Mg2In5Bi5 intermetallic (C2/m) by r2SCAN+rVV10 -> reflectance at a wavelength of 450 nm 69 %, reflectance at a wavelength of 550 nm 70 %, reflectance at a wavelength of 633 nm 70 %, reflectance at a wavelength of 650 nm 69 %
vanadium chromium boride (VCr3B8) (P6/mmm) by DFT (r2SCAN) -> theoretical density 5.197 g/cm³, mean nearest-neighbor separation 1.906 Å, cell length a 5.953 Å, c-axis length 3.055 Å, average distance from V to its 12 nearest neighbors 2.306 Å, average distance from Cr to its 12 nearest neighbors 2.297 Å
SrPdGa intermetallic (P-6m2) by DFT (r2SCAN) -> imaginary part of the dielectric constant due to interband transitions at 3 eV 5.9, imaginary part of the dielectric constant due to interband transitions at 5 eV 2.2
La3B4 (Immm) by DFT (r2SCAN) -> plasma energy ħω_p 4.82 eV, root-mean-square Fermi velocity 5.74 ×10⁵ m/s, interconnect figure of merit ρλ 12.9 ×10⁻¹⁶ Ω m², minimum plasma energy ħω_p 2.26 eV, maximum plasma energy ħω_p 7.42 eV, ρ × λ (best axis) 5.73 ×10⁻¹⁶ Ω m²
Bi2O3 (P-421c) by DFT (PBEsol) -> frequency of the lowest Γ-point optical mode (negative values denote imaginary frequencies) 27.08 1/cm, direction-averaged optical dielectric constant 6.721, static refractive index n(0) averaged over directions 2.592, double refraction (ne − no) 0.051; vs experiment: Bi2O3 (monoclinic, P21/c): refractive index 2.45 (at 589 nm, only one index listed)
Rb2AuCuSe2 (C2/m) by B1WC -> theoretical band gap 2.47 eV
SrY3Rh8 (R3m) by DFT (r2SCAN) -> real relative permittivity (n² − k²) at 633 nm -16, imaginary part of the relative permittivity at 633 nm 20
NbRhGa intermetallic (P6_3/mmc) by DFT (r2SCAN) -> Nb 4d partial density of states at the Fermi level per eV per Nb atom 0.80, Rh 4d partial density of states at the Fermi level per eV per Rh atom 0.35, Ga 4s partial density of states at the Fermi level per eV per Ga atom 0.006, Ga 4p partial density of states at the Fermi level per eV per Ga atom 0.12
CdGa4Sb4S (R3m), uniaxial [11-20] strain of +0.8% by hybrid DFT (HSE06) -> cell length a 4.314 Å, c-axis length 52.56 Å, theoretical density 5.325 g/cm³, mean nearest-neighbor separation 2.580 Å, shortest center-to-vertex distance in the Ga coordination polyhedron 2.319 Å, distance from gallium to the furthest atom in its first coordination sphere 2.666 Å
francium silver sulfide (FrAgS) (Cmcm) by r2SCAN+rVV10 -> average volume per atom 33.8 A^3/atom
PtSiS (Pca2_1) by r2SCAN+rVV10 -> theoretical density 8.72 g/cm³, formation energy ΔEcp relative to the most competing phases -85 meV/atom, energy of cohesion 5.51 eV/atom
P63/mmc Ti2AlC(0001) on P63mc AlN(0001)B, fit 2 by r2SCAN+rVV10 with HSE06 band edges (remark: this method failed a lab check: a barrier's change between two metals on one substrate) -> electron injection barrier 0.942 eV, hole injection barrier 4.70 eV
L12 HoAl3, (211) face by DFT (r2SCAN) -> work function φ 3.83 eV
zirconium tantalum iridium silicide (ZrTaIr2Si2) (P2_1/m) by DFT (LDA) -> electronic density of states near the Fermi level (within about 0.4 eV) 0.482 states/eV per atom
manganese arsenide (Mn3As) (Cmcm) by DFT (r2SCAN) -> ρλ figure of merit along the worst transport axis 320 ×10⁻¹⁶ Ω m²
Hf2N2Se (P-3m1) by DFT (r2SCAN) -> EFG tensor eigenvalue Vzz for Hf 10.3 ×10²¹ V/m², (Vxx − Vyy)/Vzz at the Hf site 0.00, absolute value of the nuclear quadrupole coupling constant of hafnium 839 MHz, position of the highest-frequency peak in the hafnium NQR spectrum 180 MHz, EFG tensor eigenvalue Vzz for N -0.82 ×10²¹ V/m², (Vxx − Vyy)/Vzz at the N site 0.00
palladium platinum germanide (Pd2PtGe2) (Cmc2_1) by DFT (r2SCAN) -> imaginary part of the dielectric constant due to interband transitions at 0.5 eV 63, imaginary part of the dielectric constant due to interband transitions at 0.75 eV 51, imaginary part of the dielectric constant due to interband transitions at 1 eV 42, imaginary part of the dielectric constant due to interband transitions at 1.25 eV 35, imaginary part of the dielectric constant due to interband transitions at 1.5 eV 26, imaginary part of the dielectric constant due to interband transitions at 2 eV 19
yttrium germanide (YGe) (Cmcm) by DFT (r2SCAN) -> B0 82 GPa
Ga2Al2B3N7 (Imm2) by SevenNet-0 (machine-learned potential) -> frequency of the lowest Γ-point optical mode (negative values denote imaginary frequencies) 112.4 1/cm
cobalt titanium sulfide (Co3Ti2S2) (R-3m), lattice parameters set to Co3Sn2S2 values by hybrid DFT (HSE06) (remark: doubtful) -> maximum site-projected spin moment 1.200 μ_B
titanium tungsten boride (Ti2W3B6) (I4_1md) by DFT (r2SCAN) -> B0 313 GPa
indium gallium aluminum arsenide (In2GaAl3As6) (P31m) by hybrid DFT (HSE06) -> theoretical band gap 1.56 eV
NbPt2Cu (Pmmn) by DFT (r2SCAN) -> Fermi-level density of states g(EF) in the presence of SOC 0.40 per eV per atom, binding energy per atom relative to free atoms (SOC included) 5.73 eV/atom
cadmium zinc selenide (CdZn3Se4) (Amm2) by r2SCAN+rVV10 and r2SCAN -> dominant Raman mode frequency 163 1/cm, percentage contribution of the strongest mode to the total integrated Raman intensity 37, Raman scattering efficiency of the most intense mode 60 ×10⁻⁹ per cm per sr, differential Raman cross section per unit volume summed over all lines 160 ×10⁻⁹ per cm per sr, directionally averaged high-frequency permittivity 6.47
Sr2ZnAl intermetallic (R3m) by r2SCAN+rVV10 -> exfoliation energy 38.4 meV/Å², exfoliation energy 167 meV/atom, monolayer DOS at EF 0.64 per eV per atom, Φ_monolayer 2.61 eV, net magnetic moment of the monolayer 0.40 μB per formula unit
Eu2MgWO6 (I4/m) by DFT (r2SCAN) -> energy above hull (E_hull) 5 meV/atom, energy of cohesion 6.11 eV/atom, theoretical density 8.30 g/cm³, energy of formation including the spin-orbit interaction -2.998 eV/atom
AgMoO2(PO4) (P2_1/c), hydrogen at an interstitial site, under the most favorable growth conditions for the defect by r2SCAN with HSE06 band edges (remark: further charges may be stable) -> formation energy with the Fermi level at midgap 0.12 eV
zinc-blende indium phosphide (F-43m), oxygen at the phosphorus position next to beryllium at the indium position by DFT (r2SCAN) -> transition level (2+/0) above Ev -0.11 eV
RaSr2RhO5 (Immm) by OFR2 -> theoretical band gap 0.00 eV
YZn2Ga2 intermetallic (I4/mmm) by PET-OMat-S (machine-learned potential) (remark: without LO-TO splitting) -> maximum zone-center phonon frequency (no LO-TO splitting) 255 1/cm
Ta5Zn (Cmmm) by DFT (r2SCAN) -> unscreened Drude plasma frequency ħω_p 4.65 eV, smallest eigenvalue of the unscreened plasma frequency tensor 3.66 eV, lowest bulk plasmon energy 20.72 eV, −ε1/ε2 at 633 nm 0.10, solar energy absorption of an opaque layer 38 %, daylight transmittance of a 10 nm film 19 %
MgSbAsO6 (P-31c) by DFT (r2SCAN) -> εs 10.0